Task: estimate the r2SCAN + SOC result for tetragonal Fe3Rh12Ir (P4/mmm, tetragonal).
Answer: anisotropy constant K -1.31 MJ/m³, magnetic anisotropy energy (MAE) -0.59 meV per magnetic atom and spin contribution to the magnetization 0.22 T

Task: estimate the r2SCAN + SOC result for Heusler Ru2MnSi (Fm-3m, cubic).
Answer: anisotropy constant K 2.92 MJ/m³ and magnetic anisotropy energy (MAE) 0.93 meV per magnetic atom